First-principles data

formula, space group, case, functional, remark, surface energy [J/m²]
Tl₃AsSe₂S, Cm, "(010) surface, 9.6 Å slab", WC, doubtful: it includes the strain energy of another functional's geometry, 0.30
NiSeS, P2₁/c, "(001) surface, 5.7 Å slab", DFT-PBE, -, 0.25
niobium(IV) sulfide (NbS₂), R3m, (0001) surface, DFT-PBE, -, 0.01
AlGa₂P₃, I4̄m2, "(100) surface, 5.8 Å slab", MACE-MPA-0 (machine-learned potential), -, 0.77
PdK₂C₂, P3̄m1, "(112̄0) surface, 7.8 Å slab", DFT-PBE, -, 0.36
AlPd₂Ac, R3̄m, (101̄4) surface, DFT (r2SCAN), -, 0.94
Al₂PtLi, Fm3̄m, "(111) surface, same orientation, cut at a different position", DFT (r2SCAN), -, 1.28
barium zinc oxide (BaZnO₂), P3₁21, "(101̄0) surface, 11.9 Å slab", DFT-PBEsol, -, 0.91
vanadium trifluoride oxide (VOF₃), Cc, (010) surface, r²SCAN+rVV10, -, 0.09
Ta₂RbSe₄, P6̄m2, "(0001) surface, same orientation, cut at a different position", DFT-PBE, -, 0.44
ZnIr₂Zr₂, Immm, (112) surface, DFT (r2SCAN), -, 1.70
ordered PbS₀.₄Se₀.₄Te₀.₂, R3̄m, "(112̄0) surface, 8.6 Å slab", MACE-MPA-0 (machine-learned potential), -, 0.20